Calculated properties

Within r2SCAN, the (20-1) surface of Hf4Zr3N8 in C2/m (remark: on the HfZr2N4 side of (20−1), C next to Zr, H to N and Zr) is found to have a barrier to splitting adsorbed CH4 in r2SCAN of 1.04 eV, a barrier to splitting gaseous CH4 in r2SCAN of 0.865 eV and a transition-state energy for splitting CH4 in r2SCAN of 0.87 eV.